Calculated properties

- Mg2NiSi [P63/mmc]: DFT (PBE) formation energy -0.2 eV/atom
- TaWMo2 [Fm-3m]: DFT (PBEsol) (remark: without LO-TO splitting) highest zone-center phonon 236 cm-1
- RbBa2Ta3O10 [P4/mmm]: DFT (r2SCAN) density 7.17 g/cm³, energy above competing phases 3 meV/atom, cohesive energy 6.73 eV/atom
- Tl3SbSe3 [P213]: hybrid DFT (HSE06) bulk modulus in HSE06 14 GPa, shear modulus in HSE06 7 GPa, Young's modulus in HSE06 17 GPa